Computed values

r²SCAN+rVV10 predicts that YZrSb (yttrium zirconium antimonide) (P4/nmm) has a unit-cell volume of 151.7 Å³ and a number of atoms in the cell of 6.
r2SCAN meta-GGA predicts that ilmenite-type KSbO3 has a unit-cell volume (hexagonal axes) of 462.0 Å³ and a number of formula units Z of 6.
r2SCAN meta-GGA gives LiCaSb (F-43m) a unit-cell volume (Z = 4) of 297.0 Å³ and a volume per atom of 24.75 Å³.
PBEsol+D3 gives TlAlPAs (Pmm2) a unit-cell volume of 96.98 Å³, a number of formula units Z of 1 and a volume per atom of 24.24 Å³.
DFT (PBEsol) predicts that TaMoN2 (P-3m1) has a unit-cell volume of 40.72 Å³, a number of atoms in the cell of 4 and a volume per atom of 10.18 Å³.
rigid-ion Morse (force field) gives Ba8SiGe3O16 (Pm) a unit-cell volume of 483.7 Å³, a number of formula units Z of 1 and a volume per atom of 17.28 Å³.
r2SCAN meta-GGA predicts that AlBNP (P3m1) has a unit-cell volume of 45.80 Å³ and a number of atoms in the cell of 4.
r2SCAN meta-GGA gives InSnO2 (indium tin oxide) (I4/mmm) a unit-cell volume of 290.1 Å³ and a number of atoms in the cell of 16.